Computed values

Task: estimate the r2SCAN+U result for AgCuPu2O8 [P-1].
Answer: calculated Eg^dir 0.51 eV and calculated SOC-corrected band gap 0.25 eV

Task: estimate the HSE06 result for matlockite-type BaClH.
Answer: calculated Eg^dir 4.52 eV and calculated SOC-corrected band gap 4.52 eV